{"compound": "SrGeOS₂", "space_group": "P2₁2₁2₁", "system": "600 K", "method": "DFT (r2SCAN)", "median phonon MFP for thermal transport [nm]": 6.4, "κ-weighted median phonon speed [km s⁻¹]": 2.1, "median τph (heat carriers) [ps]": 3.2}
{"compound": "YAlO₂S", "space_group": "P4mm", "system": "600 K", "method": "DFT (r2SCAN)", "median phonon MFP for thermal transport [nm]": 27, "κ-weighted median phonon speed [km s⁻¹]": 3.7, "median τph (heat carriers) [ps]": 6.0}
{"compound": "LaSbO₄", "space_group": "C2/c", "system": "600 K", "method": "DFT (r2SCAN)", "median phonon MFP for thermal transport [nm]": 17, "κ-weighted median phonon speed [km s⁻¹]": 3.0, "median τph (heat carriers) [ps]": 5.0}
{"compound": "double perovskite Ba₂YOsO₆", "system": "600 K", "method": "DFT (r2SCAN)", "median phonon MFP for thermal transport [nm]": 6.5, "κ-weighted median phonon speed [km s⁻¹]": 2.9, "median τph (heat carriers) [ps]": 3.3}